Calculations on Ta2AgPdAl2 (C2/m, monoclinic) with r²SCAN yield a frequency of the lowest Γ-point optical mode (negative values denote imaginary frequencies) of 50.54 cm^-1.
Calculations on Y2Ni2Te (P-6m2, hexagonal) with LDA yield a cell volume per atom of 20.8 Å³ per atom.
Calculations on Ti3CAsN (P-3m1) with r²SCAN yield a cell volume per atom of 11.9 Å³ per atom.
With r2SCAN+U and HSE06, we obtain for Sc2V2O7 (P-1, triclinic) a frequency of the most intense IR-active phonon of 404 cm^-1, a band strength A of the most intense IR absorption of 2864 km/mol, a combined IR intensity of all vibrational modes of 19272 km/mol and a highest LO frequency of the IR-active modes of 893 cm^-1.
Calculations on C13H14AgBF4N2S2 (P-1, triclinic) with r2SCAN+rVV10 yield a cell volume per atom of 10.1 Å³ per atom.
Calculations on Lu2C (Fd-3m, cubic) with r2SCAN+D4 yield a total magnetic moment per atom of 0.00 μB per atom.
With r²SCAN, we obtain for Cs2BaThSe4 (P2/m, monoclinic) a r2SCAN gap without SOC of 2.23 eV.
With r²SCAN, we obtain for NiSnOS (P-1) a second-order elastic constant C45 of -1.4 GPa, a second-order elastic constant C46 of 2.8 GPa and a second-order elastic constant C56 of -1.5 GPa.
Calculations on CaPd5Ge2 (Immm, orthorhombic) with r²SCAN yield a formation enthalpy of -0.62 eV/atom.
With r²SCAN, we obtain for a (011)-oriented surface of Hf3SnC (Cmcm, orthorhombic) a work function of 3.74 eV.
With r2SCAN+rVV10, we obtain for C14H8Cl2O2 (P2/c) an absolute value of eQV_zz/h at the chlorine nucleus of 67.5 MHz and a position of the highest-frequency peak in the chlorine NQR spectrum of 33.9 MHz.
With r²SCAN, we obtain for Ti2Rh3Pt3 (Pmmm, orthorhombic) a DOS(E_F) (with SOC) of 0.56 per eV per atom and a cohesion energy calculated with SO coupling of 5.92 eV/atom.
With r2SCAN+rVV10, against HSE06's band edges, we obtain for a Cr substitutional on Ga in Ag3InGa2Se6 (I-4, tetragonal) a donor level below the CBM of 0.78 eV, an energy of the defect's acceptor level (E_VBM = 0) of 1.16 eV and a min(E_T − E_V, E_C − E_T) for the deepest defect level of 0.48 eV.
Calculations on Sc5TiAl4 (P4/mmm, tetragonal) with r²SCAN yield a total magnetic moment per atom of 0.00 μB per atom.
With HSE06 + SOC, we obtain for electrons in Ba2Mg3Si4 (C2/m) a Seebeck coefficient (1e+18 cm⁻³ doping, 900 K) of -17 μV K⁻¹, a Seebeck coefficient (1e+19 cm⁻³ doping, 900 K) of -17 μV K⁻¹, a Seebeck coefficient (1e+20 cm⁻³ doping, 900 K) of -23 μV K⁻¹ and a Seebeck coefficient (1e+21 cm⁻³ doping, 900 K) of -53 μV K⁻¹.
With HSE, we obtain for Ni2PdS4 (Cmmm, orthorhombic) (under 12 GPa) a computed bandgap energy of 0.00 eV.
Calculations on CH4N3Rb (Pnma) with r2SCAN+rVV10 shifted to the HSE06 gap yield a refractive index along the a axis at 589 nm of 1.68, an index of refraction for b-polarized light (589 nm) of 1.84 and a RI at 589 nm (along c) of 1.71.
With r2SCAN+rVV10 with HSE06 band edges, we obtain for rhombohedral RbHoSe2(0001) grown on tetragonal HfO2(101) (remark: 4f levels left out) a valence band offset (RbHoSe2 relative to HfO2) of 5.79 eV and a conduction band offset (RbHoSe2 relative to HfO2) of 2.05 eV.
With r²SCAN, we obtain for La3YAl4 (P4/mmm, tetragonal) a real part of the dielectric function at 633 nm of -6.8 and an optical dielectric constant (imaginary part, 633 nm) of 26.
Calculations on a Zr substitutional on Y in zircon-type YAsO4 with r2SCAN with HSE06 band edges yield a no. of unpaired electrons for defect charge +1 of 0.00, a no. of unpaired electrons for defect charge 0 of 1 and a no. of unpaired electrons for defect charge -1 of 0.00.
Calculations on a (101)-oriented surface of Hf4FePt (P4/mcc, tetragonal) (t_film = 4.2 Å) with GGA-PBEsol yield a density of states within about 0.2 eV of the Fermi energy of 1.199 states/eV per atom.
Calculations on CsAuThTe3 (Cmcm) with r2SCAN+rVV10 yield a mean Bader effective charge Q_B of Cs of 0.77 e, a mean Bader effective charge Q_B of Au of -0.41 e, a mean Bader effective charge Q_B of Th of 2.05 e and a mean Bader effective charge Q_B of Te of -0.81 e.
With r2SCAN+rVV10, we obtain for HgCd3Te4 (I-42m) an isochoric specific heat capacity (298 K) of 0.186 J/g·K.
Calculations on CaCdSn (P-62m, hexagonal) with r²SCAN yield a bulk resistivity times mean free path along the axis where the product is largest of 161 ×10⁻¹⁶ Ω m².